First-principles data

LaPd3O4 (Pm-3n, cubic) was studied in r2SCAN meta-GGA, where its elastic shear modulus equals 44 GPa and its Young's modulus equals 121 GPa.